PbZrO4 (space group I-4m2); DFT-PBEsol; conventional cell volume (Z = 2) 182.7 Å³
EuB2O3F2 (space group P321); HSE06+D3; conventional cell volume (Z = 1) 76.64 Å³